crystal, symmetry, functional, result
ScBi2S4Br, C2/m, BEEF-vdW, unit-cell volume (Z = 2) 424.6 Å³
LaIrI, P-3m1, r2SCAN+rVV10, unit-cell volume 190.6 Å³; number of atoms in the cell 6
CoO2H, Pnnm, DFT (r2SCAN), unit-cell volume (Z = 2) 54.16 Å³; volume per atom 6.770 Å³
Ti3WN6, Cmc21, PET-OMAD-S (machine-learned potential), unit-cell volume 416.9 Å³; number of atoms in the cell 40
Ga4As3Bi, P-43m, DFT (PBEsol), unit-cell volume (8 atoms) 200.2 Å³
Cd2Nb2O7, Fd-3m, r2SCAN+rVV10, unit-cell volume 1112 Å³; number of atoms in the cell 88
NaAtO2F2, Cmcm, DFT (r2SCAN), unit-cell volume (Z = 4) 373.9 Å³
Cs2MgSi, Cmcm, DFT (PBEsol), unit-cell volume 641.9 Å³; number of formula units Z 4
zinc metasilicate ilmenite, -, SevenNet-0 (machine-learned potential), unit-cell volume (hexagonal axes) 280.8 Å³; number of formula units Z 6
chalcopyrite cadmium germanium diarsenide, -, vdW-DF3-opt1, unit-cell volume 406.1 Å³; number of atoms in the cell 16; volume per atom 25.38 Å³
alpha-cristobalite GeO2, P41212, PET-OMAD-S (machine-learned potential), unit-cell volume 177.9 Å³; number of formula units Z 4
Hf4MnCu, P4/mmm, DFT (r2SCAN), unit-cell volume 114.8 Å³; number of formula units Z 1